* Hf3VRu2 [P4/mmm]: r2SCAN meta-GGA DOS at the Fermi level 0.23 per eV per atom